Simulation summary

crystal & space group & theory & result \\
\hline
Ag2PdGeO4 & I-4m2, tetragonal & DFT-PBEsol & cell volume (16 atoms) 192.1 Å³ \\
Ca2Rh2CuSi3 & Amm2, orthorhombic & DFT (r2SCAN) & unit cell volume (Z = 2) 281.6 Å³ \\
Sr3Tm4O9 & R3, rhombohedral & DFT (r2SCAN) & cell volume (hexagonal axes) 741.1 Å³; number of formula units Z 3 \\
Ta3WC3 & R3m & r2SCAN+rVV10 & volume of the unit cell (hexagonal axes, 21 atoms) 250.5 Å³ \\
Tb5ZnTe4 & I4/m, tetragonal & r2SCAN+rVV10 & unit cell volume 570.2 Å³; number of atoms in the cell 20 \\
Sc2Ge3 & Immm, orthorhombic & DFT (r2SCAN) & conventional cell volume (Z = 2) 189.0 Å³; volume per atom 18.90 Å³ \\
LiIrF6 & R-3, rhombohedral & DFT-PBE & unit-cell volume (hexagonal axes) 338.6 Å³; number of formula units Z 3; volume per atom 14.11 Å³ \\
Rb2SrCaP2 & P-4m2 & DFT (r2SCAN) & volume of the conventional unit cell 211.2 Å³; number of formula units Z 1 \\
cubic K2TeBr6 & Fm-3m & vdW-DF-cx & unit cell volume (Z = 4) 1211 Å³ \\
C16 Zr2Ni & I4/mcm, tetragonal & DFT (r2SCAN) & conventional cell volume (12 atoms) 219.4 Å³; volume per atom 18.28 Å³ \\
UMoO6 & P21/c, monoclinic & DFT (r2SCAN) & unit-cell volume (Z = 4) 532.2 Å³ \\
HfZrO4 & I41/a, tetragonal & MACE-MPA-0 (machine-learned potential) & conventional cell volume (24 atoms) 277.0 Å³; volume per atom 11.54 Å³ \\
Co3Al2Si3O12 garnet & - & revPBE & cell volume V (160 atoms) 1578 Å³ \\
Cu7Zn4Si & P-1, triclinic & DFT (r2SCAN) & unit cell volume 145.9 Å³; number of formula units Z 1 \\
Cd2Zn3 & P-3m1, trigonal & SOGGA & cell volume 92.65 Å³; number of formula units Z 1 \\
Ta3NbSi3 & Cmcm, orthorhombic & DFT (r2SCAN) & unit cell volume 446.2 Å³; number of atoms in the cell 28 \\
YNi2Ge2 & P4/nmm, tetragonal & PET-OMat-S (machine-learned potential) & unit cell volume 160.5 Å³; number of formula units Z 2 \\
wurtzite CuH & - & DFT (LDA) & unit cell volume 29.76 Å³; number of atoms in the cell 4; volume per atom 7.440 Å³ \\
ErCo9Si4 & I4/mcm, tetragonal & DFT-PBE & volume of the unit cell (56 atoms) 673.7 Å³; volume per atom 12.03 Å³ \\
Ca6AlPbO2 & Fm-3m & DFT-PBEsol & volume of the conventional unit cell (40 atoms) 879.1 Å³; volume per atom 21.98 Å³ \\
Cu2Be2O5 & P1, triclinic & DFT (r2SCAN) & conventional cell volume (Z = 8) 697.7 Å³ \\
K4Zr5O12 & P-3m1, trigonal & r2SCAN+rVV10 & cell volume V 305.3 Å³; number of formula units Z 1 \\
PbHfO3 & R-3 & DFT (r2SCAN) & unit cell volume (hexagonal axes, 30 atoms) 522.8 Å³; volume per atom 17.43 Å³ \\
Nb2S & P4/nmm, tetragonal & DFT (r2SCAN) & unit cell volume (Z = 2) 106.0 Å³; volume per atom 17.67 Å³ \\